Simulation summary

compound  symmetry  case  functional  remark  highest optical phonon frequency at Γ [1/cm]
Sr3As2  P-3m1  -  PET-OMat-S (machine-learned potential)  doubtful: it relaxed to a cell whose proportions differ from the given one's by over 8%; without LO-TO splitting  159
cubic CsBaHgSb  F-43m  -  DFT (PBEsol)  without LO-TO splitting  92
rhombohedral Pb4CdSTe4  R-3m  +3% strain along the [1-100] axis, no transverse cell relaxation  DFT (PBEsol)  without LO-TO splitting  179
MgZn5SeTe5  P3m1  -  PET-OMat-S (machine-learned potential)  without LO-TO splitting  258
tetragonal In4PAsBi2  P-42m  -  DFT (PBEsol)  without LO-TO splitting  267
cubic NiAg3  Pm-3m  -  HSE06 hybrid DFT  without LO-TO splitting  185
orthorhombic CsH2F3  P212121  -  r2SCAN meta-GGA  without LO-TO splitting  2723
orthorhombic Co2Ag3Ir3  Amm2  -  MACE-MPA-0 (machine-learned potential)  without LO-TO splitting  201
orthorhombic Sr2OIBr  Ima2  under biaxial strain of +0.75% in the (100) plane  r2SCAN meta-GGA  without LO-TO splitting  471
MgCd4S2Se3  R3m  -  Hartree-Fock  without LO-TO splitting  339
trigonal SnGe  P3m1  at a pressure of 4.5 GPa  HSE06 hybrid DFT  without LO-TO splitting  264
monoclinic Cs2CdV2O6Cl2  Cm  -  r2SCAN meta-GGA  without LO-TO splitting  995
hexagonal MnGa2Al6  P-62m  -  r2SCAN meta-GGA  has imaginary modes; without LO-TO splitting  306
Lu3Ni2Au  P4/mmm  -  BEEF-vdW  without LO-TO splitting  137
YP5  P21/m  +1.6% uniaxial strain along [010]  DFT (PBEsol)  without LO-TO splitting  488
monoclinic InScCl6  C2  -  rev-vdW-DF2  without LO-TO splitting  315